| compound | symmetry | system | method | remark | result |
|---|---|---|---|---|---|
| triclinic ZnFe(CO3)2 | #2 | - | r2SCAN+U and HSE06 | - | strongest infrared line 1415 cm-1; strongest infrared line's intensity 3158 km/mol; total infrared intensity 7894 km/mol; highest polar longitudinal frequency 1584 cm-1 |
| orthorhombic KSc2F7 | #65 | substitutional Mg impurity at the Sc site (Mg_{Sc}) | hybrid DFT (HSE06) | further charges may be stable | transition level above valence band (0/-1) 1.71 eV; transition level below conduction band (0/-1) 6.63 eV |
| romarchite (SnO) | - | complex formed by a substitutional K impurity at the Sn site and a substitutional Na impurity at the Sn site (K_{Sn}–Na_{Sn}) | DFT (r2SCAN) | - | lowest energy found relative to the nearest pair (charge -2, 4.94 Å apart) -0.03 eV |
| cubic Cs2Ba2(CO3)3 | #199 | - | DFT (r2SCAN) | - | quadrupole coupling size (Ba) 55.1 MHz; highest NQR line (Ba) 27.6 MHz; field gradient Vzz (C) 2.98 ×10²¹ V/m²; field gradient's asymmetry (C) 0.03 |
| glassy Si0.57Ta0.33Al0.1O1.62N0.33 | - | - | hybrid DFT (HSE06) | a learned potential made the glass | computed gap with tail states 3.808 eV |
| IrGe | Pnma | - | DFT (r2SCAN) | - | vibrational free energy (50 K) 28 meV/atom; vibrational free energy (100 K) 24 meV/atom; vibrational free energy (200 K) 3 meV/atom; vibrational free energy (298 K) -29 meV/atom; vibrational free energy (600 K) -170 meV/atom; vibrational free energy (1000 K) -417 meV/atom |
| orthorhombic KNbO3 | - | CB electrons | r2SCAN+SOC | - | Seebeck coefficient at 300 K (doping 1e+18 per cm³) -433 μV/K; Seebeck coefficient at 300 K (doping 1e+19 per cm³) -242 μV/K; Seebeck coefficient at 300 K (doping 1e+20 per cm³) -96 μV/K; Seebeck coefficient at 300 K (doping 1e+21 per cm³) -65 μV/K |
| orthorhombic Sc4Ni13C4 | #65 | - | DFT (r2SCAN) | - | mean Bader basin volume (Sc) 10.7 Å³; mean Bader basin volume (Ni) 13.0 Å³; mean Bader basin volume (C) 9.3 Å³ |